First-principles data

Al2SiS in I-42d, holes | r2SCAN+SOC | S (300 K, doping 1e+18 cm⁻³) 603 uV/K | S (300 K, doping 1e+19 cm⁻³) 406 uV/K | S (300 K, doping 1e+20 cm⁻³) 224 uV/K | S (300 K, doping 1e+21 cm⁻³) 112 uV/K
SrGeO4H2 in #122, positive charge carriers (holes) | r2SCAN+SOC (remark: The holes are so heavy that they may hop rather than move in bands, which the calculation assumes) | S (300 K, doping 1e+18 cm⁻³) 781 uV/K | S (300 K, doping 1e+19 cm⁻³) 583 uV/K | S (300 K, doping 1e+20 cm⁻³) 385 uV/K | S (300 K, doping 1e+21 cm⁻³) 192 uV/K
monoclinic Ga2S3 in Cc, electrons | HSE06+SOC | S (300 K, doping 1e+18 cm⁻³) -327 uV/K | S (300 K, doping 1e+19 cm⁻³) -147 uV/K | S (300 K, doping 1e+20 cm⁻³) -46 uV/K
ZnPdTeO6 in P-31c, holes | r2SCAN+SOC | S (300 K, doping 1e+18 cm⁻³) 782 uV/K | S (300 K, doping 1e+19 cm⁻³) 583 uV/K | S (300 K, doping 1e+20 cm⁻³) 385 uV/K | S (300 K, doping 1e+21 cm⁻³) 190 uV/K
Zn2OS in #122, CB electrons | HSE06+SOC | S (300 K, doping 1e+18 cm⁻³) -293 uV/K | S (300 K, doping 1e+19 cm⁻³) -120 uV/K | S (300 K, doping 1e+20 cm⁻³) -31 uV/K
Cu3VSeS3 in R3m, electrons | HSE06+SOC | S (300 K, doping 1e+18 cm⁻³) -677 uV/K | S (300 K, doping 1e+19 cm⁻³) -479 uV/K | S (300 K, doping 1e+20 cm⁻³) -286 uV/K | S (300 K, doping 1e+21 cm⁻³) -122 uV/K
Ca2PtSnO6 in #14, positive charge carriers (holes) | r2SCAN+SOC | S (300 K, doping 1e+18 cm⁻³) 584 uV/K | S (300 K, doping 1e+19 cm⁻³) 386 uV/K | S (300 K, doping 1e+20 cm⁻³) 200 uV/K | S (300 K, doping 1e+21 cm⁻³) 75 uV/K
C3H5LiO2 in P21/c, electrons | HSE06+SOC | S (300 K, doping 1e+18 cm⁻³) -652 uV/K | S (300 K, doping 1e+19 cm⁻³) -454 uV/K | S (300 K, doping 1e+20 cm⁻³) -255 uV/K | S (300 K, doping 1e+21 cm⁻³) -68 uV/K